Computed values

Q: What does r2SCAN+rVV10 with dielectric-dependent hybrid r2SCAN band edges give for the tetragonal CuInSe2(101)/tetragonal ZnSnP2(101) interface, fit 2 (remark: this method missed its lab check)?
A: The ΔEv (CuInSe2 relative to ZnSnP2) is -0.33 eV and the ΔEc (CuInSe2 relative to ZnSnP2) is -1.33 eV.

Task: estimate the r2SCAN+rVV10 with HSE06 band edges result for the rhombohedral Al4C3(0001)/hexagonal GaN(0001)A interface, fit 2.
Answer: ΔEv (Al4C3 relative to GaN) 1.42 eV and ΔEc (Al4C3 relative to GaN) 0.364 eV

Task: estimate the r2SCAN+rVV10 result for the tetragonal AlInAs2(112) [zincblende (110)]/tetragonal AlInP2(112) [zincblende (110)] interface, fit 2 (remark: not checked against measurements).
Answer: ΔEv (AlInAs2 relative to AlInP2) 0.48 eV and ΔEc (AlInAs2 relative to AlInP2) -0.19 eV

Q: What does r2SCAN+rVV10 with HSE06 band edges give for the rhombohedral RbSmSe2(10-14)/TiO2(100) (P4_2/mnm) interface (remark: 4f levels left out)?
A: The ΔEv (RbSmSe2 relative to TiO2) is 2.19 eV and the ΔEc (RbSmSe2 relative to TiO2) is 1.33 eV.

Task: estimate the r2SCAN+rVV10 with HSE06 band edges result for the hexagonal perovskite Ba5Ta4O15(0001)/cubic Ar(111) interface.
Answer: ΔEv (Ba5Ta4O15 relative to Ar) 5.77 eV and ΔEc (Ba5Ta4O15 relative to Ar) -0.29 eV

Task: estimate the r2SCAN+rVV10 with HSE06 band edges result for the chalcopyrite CuBS2(101)/cubic Gd2O3(110) interface (remark: 4f levels left out).
Answer: ΔEv (CuBS2 relative to Gd2O3) 1.76 eV and ΔEc (CuBS2 relative to Gd2O3) -0.898 eV

Q: What does r2SCAN+rVV10 with HSE06 band edges give for the rock-salt KH(100)/cubic InP(110) interface?
A: The ΔEv (KH relative to InP) is -2.95 eV and the ΔEc (KH relative to InP) is 0.171 eV.

Q: What does r2SCAN+rVV10 with HSE06 band edges give for the rhombohedral Al2O3(01-12)/orthorhombic LiB3O5(100) interface?
A: The ΔEv (Al2O3 relative to LiB3O5) is 0.25 eV and the ΔEc (Al2O3 relative to LiB3O5) is 0.02 eV.

Task: estimate the r2SCAN+rVV10 result for the tetragonal AlInP2(112) [zincblende (110)]/tetragonal ZnSnAs2(110) interface, fit 3 (remark: not checked against measurements).
Answer: ΔEv (AlInP2 relative to ZnSnAs2) -0.80 eV and ΔEc (AlInP2 relative to ZnSnAs2) 0.73 eV

Task: estimate the r2SCAN+rVV10 with HSE06 band edges result for the chalcopyrite CuBS2(110)/hexagonal WSe2(0001) interface, fit 2.
Answer: ΔEv (CuBS2 relative to WSe2) -0.898 eV and ΔEc (CuBS2 relative to WSe2) 0.423 eV

Q: What does r2SCAN+rVV10 give for the cubic InP(100)/tetragonal CdSnP2(100) interface, fit 2 (remark: not checked against measurements)?
A: The ΔEv (InP relative to CdSnP2) is -0.07 eV and the ΔEc (InP relative to CdSnP2) is 0.15 eV.

Q: What does r2SCAN+rVV10 with HSE06 band edges give for the zinc-blende BeTe(110)/tetragonal CdSiAs2(110) interface, fit 3 (remark: this method missed its lab check)?
A: The ΔEv (BeTe relative to CdSiAs2) is -0.19 eV and the ΔEc (BeTe relative to CdSiAs2) is 0.74 eV.

Task: estimate the r2SCAN+rVV10 with HSE06 band edges result for the cubic Lu2O3(110)/rhombohedral MgTiO3(10-14) interface.
Answer: ΔEv (Lu2O3 relative to MgTiO3) 0.83 eV and ΔEc (Lu2O3 relative to MgTiO3) 1.28 eV

Task: estimate the r2SCAN+rVV10 with HSE06 band edges result for the rhombohedral CuGaO2(01-12)/cubic ScNiSb(100) interface.
Answer: ΔEv (CuGaO2 relative to ScNiSb) -1.89 eV and ΔEc (CuGaO2 relative to ScNiSb) 0.19 eV

Q: What does r2SCAN+rVV10 with HSE06 band edges give for the c-BN(110)/tetragonal NbO2(100) interface?
A: The ΔEv (BN relative to NbO2) is -1.76 eV and the ΔEc (BN relative to NbO2) is 2.52 eV.

Task: estimate the r2SCAN+rVV10 with HSE06 band edges result for the cubic Si(110)/monoclinic Cu2SiSe3(010) interface.
Answer: ΔEv (Si relative to Cu2SiSe3) 0.02 eV and ΔEc (Si relative to Cu2SiSe3) -0.28 eV